Computed values

1. Ga3AlP3N (R3m): HISS+SOC cell volume V (hexagonal axes) 419.5 Å³, number of formula units Z 3
2. Al₃Pd₂Co (No. 164): vdW-DF2 unit cell volume 86.51 Å³, number of formula units Z 1, volume per atom 14.42 Å³
3. Li₁₀N₃Br (No. 187): MACE-MPA-0+D3(BJ) (machine-learned potential) cell volume (Z = 1) 172.0 Å³
4. IrMnO₄ (No. 109): r2SCAN+rVV10 cell volume V (Z = 4) 236.9 Å³, volume per atom 9.870 Å³
5. Bi₅Ca (No. 164): r²SCAN volume of the unit cell (12 atoms) 371.6 Å³
6. Li4Sr3Ge2N6 (C2/m): PBE cell volume (Z = 2) 396.3 Å³
7. BeBaSiO₄ (No. 198): r²SCAN unit cell volume 382.2 Å³, number of atoms in the cell 28
8. Sn₂AlSr₂Li (No. 72): PBEsol unit cell volume 657.6 Å³, number of atoms in the cell 24
9. Ti2FeCoSb2 (R3m): BEEF-vdW unit-cell volume (hexagonal axes) 313.8 Å³, number of atoms in the cell 18, volume per atom 17.43 Å³
10. TaNa₃Te₄ (No. 160): HSE06 unit-cell volume (hexagonal axes) 780.0 Å³, number of formula units Z 3
11. NbMoIrAg (Pmm2): PET-OMat-S (machine-learned potential) cell volume V (Z = 1) 64.65 Å³, volume per atom 16.16 Å³
12. AgMnSnSe4 (Imma): PET-OMat-S (machine-learned potential) unit cell volume 683.5 Å³, number of formula units Z 4
13. chalcopyrite SnCdP₂ (No. 122): SevenNet-0 (machine-learned potential) unit cell volume 420.5 Å³, number of formula units Z 4, volume per atom 26.28 Å³
14. Zn₃Cu₂La (No. 191): r2SCAN+SOC unit-cell volume 101.0 Å³, number of atoms in the cell 6, volume per atom 16.83 Å³
15. WC₃O₈ (No. 5): PBEsol cell volume V 221.2 Å³, number of atoms in the cell 24
16. HfMg₆O₈ (No. 225): PBEsol volume of the conventional unit cell (60 atoms) 629.6 Å³